DFT results

| Formula | Space group | Theory | Density of states N(E) averaged over approximately EF ± 0.2 eV [states/eV per atom] |
|---|---|---|---|
| La5SbP4 | Immm | AM05 | 0.137 |